{"compound": "scandium yttrium selenide ScYSe₃", "space_group": "P2₁/m", "method": "DFT (LDA)", "unit-cell volume (10 atoms) [Å³]": 247.4}
{"compound": "plattnerite (PbO₂)", "method": "PET-OMAD-S (machine-learned potential)", "unit-cell volume (6 atoms) [Å³]": 85.84}
{"compound": "CoCuPt₂NiAl₅", "space_group": "Amm2", "method": "SevenNet-0 (machine-learned potential)", "remark": "doubtful: it relaxed to a cell whose proportions differ from the given one's by over 8%", "unit-cell volume [Å³]": 271.3, "number of atoms in the cell": 20, "volume per atom [Å³]": 13.56}
{"compound": "Au₂SiSe₃", "space_group": "Cc", "method": "PET-OMat-S (machine-learned potential)", "unit-cell volume [Å³]": 641.0, "number of formula units Z": 4, "volume per atom [Å³]": 26.71}